Computed values

- Ti3TaMn8 (P3m1): r2SCAN field gradient Vzz (Ta) -6.75 ×10²¹ V/m², field gradient's asymmetry (Ta) 0.21, quadrupole coupling size (Ta) 517 MHz, highest NQR line (Ta) 110 MHz
- CuLaSrTe2Se (#63): r2SCAN+rVV10 field gradient Vzz (Te) 15.9 ×10²¹ V/m², field gradient's asymmetry (Te) 0.35, field gradient Vzz (Se) 13.0 ×10²¹ V/m², field gradient's asymmetry (Se) 0.80
- La2MgCo2 (P4/mbm): r2SCAN field gradient Vzz (La) 4.32 ×10²¹ V/m², field gradient's asymmetry (La) 0.80, quadrupole coupling size (La) 21.5 MHz, highest NQR line (La) 4.30 MHz, field gradient Vzz (Mg) 0.65 ×10²¹ V/m², field gradient's asymmetry (Mg) 0.00
- Sc2Cu2Al (P4/mbm): r2SCAN field gradient Vzz (Sc) 1.87 ×10²¹ V/m², field gradient's asymmetry (Sc) 0.90, quadrupole coupling size (Sc) 9.97 MHz, highest NQR line (Sc) 1.95 MHz, field gradient Vzz (Cu) 4.04 ×10²¹ V/m², field gradient's asymmetry (Cu) 0.60